{"formula": "beryllium sulfide", "sg": "#160", "xc": "r2SCAN", "bulk-to-shear modulus ratio": 1.39, "longitudinal elastic wave velocity (vl) [km s⁻¹]": 8.98, "speed of sound (transverse waves) [km s⁻¹]": 5.44, "vm [km s⁻¹]": 6.01, "Debye temp. [K]": 735, "minimum phonon thermal conductivity [W/(m·K)]": 1.9}